First-principles data

## rutile VO2 in P4_2/mnm, (100) slab, 4.5 Å thick
DFT-PBE results
remark: doubtful: it includes the strain energy of another functional's geometry
γ_surf: 0.73 J m-2

## zinc-blende GaP in F-43m, (110) surface, 7.8 Å film
LAK results
remark: doubtful: it includes the strain energy of another functional's geometry
γ_surf: 0.91 J m-2
expt.: surface energy 1.9 J/m² (zinc-blende, (110) face)